{"formula": "tetraarsenic triselenide", "sg": "R3̄m", "xc": "r2SCAN+D3(BJ)", "cell volume V (hexagonal axes, 42 atoms) [Å³]": 953.2}
{"formula": "Ga₆SbPSe₄", "sg": "C2/m", "xc": "DFT (PBE)", "conventional cell volume (24 atoms) [Å³]": 505.3}
{"formula": "Rb₂AgIrCl₆", "sg": "Fm3̄m", "xc": "r2SCAN+rVV10", "cell volume [Å³]": 998.8, "number of atoms in the cell": 40}
{"formula": "Ti₂Fe", "sg": "I4/mcm", "xc": "DFT-LDA", "unit-cell volume (12 atoms) [Å³]": 167.6, "volume per atom [Å³]": 13.96}
{"formula": "rubidium tungstate", "sg": "C2/m", "xc": "HSE06 hybrid DFT", "unit-cell volume [Å³]": 589.4, "number of atoms in the cell": 28}
{"formula": "Mo₂HfCN₂", "sg": "P3m1", "xc": "PET-OMAD-S (machine-learned potential)", "unit cell volume (Z = 1) [Å³]": 63.13}
{"formula": "Pb₂ZrHfO₆", "sg": "R3m", "xc": "r2SCAN meta-GGA", "unit-cell volume (hexagonal axes) [Å³]": 432.7, "number of formula units Z": 3, "volume per atom [Å³]": 14.42}
{"formula": "rock-salt ScN", "sg": "Fm-3m", "xc": "MACE-MPA-0 (machine-learned potential)", "unit cell volume (Z = 4) [Å³]": 92.12}
{"formula": "Cd₄Zn₂STe₅", "sg": "P3m1", "xc": "DFT-LDA", "cell volume [Å³]": 359.0, "number of atoms in the cell": 12, "volume per atom [Å³]": 29.91}
{"formula": "LaTi₂Pd₂", "sg": "Fmmm", "xc": "HSE06 hybrid DFT", "conventional cell volume [Å³]": 415.0, "number of atoms in the cell": 20, "volume per atom [Å³]": 20.75}
{"formula": "Al₃GaSb₄", "sg": "P4̄3m", "xc": "PET-OMat-S (machine-learned potential)", "conventional cell volume [Å³]": 241.6, "number of formula units Z": 1, "volume per atom [Å³]": 30.20}
{"formula": "La₃In₃Si", "sg": "Imm2", "xc": "PET-OMat-S (machine-learned potential)", "conventional cell volume [Å³]": 417.8, "number of formula units Z": 2, "volume per atom [Å³]": 29.84}
{"formula": "cesium hexaiodotellurate", "sg": "P3̄m1", "xc": "r2SCAN+rVV10", "cell volume V (Z = 1) [Å³]": 401.3}
{"formula": "In3AlAs3Sb", "sg": "Amm2", "xc": "DFT-LDA", "conventional cell volume (16 atoms) [Å³]": 447.1}
{"formula": "Sb₃SiSe₆", "sg": "R3", "xc": "rev-vdW-DF2", "volume of the conventional unit cell (hexagonal axes, Z = 3) [Å³]": 857.4}
{"formula": "Ta₃ReTc₂", "sg": "Cmmm", "xc": "r2SCAN meta-GGA", "volume of the unit cell [Å³]": 192.4, "number of atoms in the cell": 12}